Simulation summary

r²SCAN+rVV10 gives Ag2CdSnTe3S in Cm an energy above hull of 53 meV/atom, a cohesive energy of 2.98 eV/atom, a density of 5.83 g/cm³ and a formation energy with spin-orbit coupling of -0.258 eV/atom.
r²SCAN predicts that CsAlH2 in Cmcm has an energy above hull of 2 meV/atom, a cohesive energy of 2.50 eV/atom and a density of 2.81 g/cm³.
r²SCAN+rVV10 predicts that Mn(C4H4N2)2(SeCN)2 in C2/m has an energy above hull of 265 meV/atom, a cohesive energy of 4.91 eV/atom and a density of 2.10 g/cm³.
r²SCAN+rVV10 predicts that CsTlOsCl6 in C2 has an energy above hull of 131 meV/atom, a cohesive energy of 3.33 eV/atom, a density of 3.99 g/cm³ and a formation energy with spin-orbit coupling of -1.141 eV/atom.
r²SCAN+U predicts that potassium tetrafluorocuprate(II) in I4/mmm has an energy above hull of 10 meV/atom and a density of 3.36 g/cm³. As measured, K2CuF4 (I4/mmm) has a density of 3.29 g/cm³.
r²SCAN predicts that ordered Rb0.5K0.25Na0.25Pb in Cmcm has an energy above hull of 9 meV/atom, a cohesive energy of 2.18 eV/atom, a density of 5.34 g/cm³ and a formation energy with spin-orbit coupling of -0.367 eV/atom.
r²SCAN+rVV10 gives BaAgInTe3 in P21/m an energy above hull of 63 meV/atom, a cohesive energy of 3.47 eV/atom, a density of 6.36 g/cm³ and a formation energy with spin-orbit coupling of -0.876 eV/atom.
r²SCAN+rVV10 gives Na2PbPuCl8 in P2/m an energy above hull of 51 meV/atom, a cohesive energy of 3.56 eV/atom, a density of 3.83 g/cm³ and a formation energy with spin-orbit coupling of -1.907 eV/atom.